PBEsol+U predicts that Ir4MgO8Zn [F-43m, no. 216] has a volume of the unit cell of 637.2 Å³ and a number of formula units Z of 4.

AM05 gives AgCu4Zr [F-43m, no. 216] a unit cell volume of 327.8 Å³ and a number of atoms in the cell of 24.

LDA gives MgAl2Se4 [P-42m] a cell volume of 170.2 Å³ and a number of formula units Z of 1.

PET-OMat-S+D3(BJ) (machine-learned potential) predicts that Al5P3Sb2 [I-4m2, no. 119] has a volume of the conventional unit cell of 469.2 Å³ and a number of formula units Z of 2.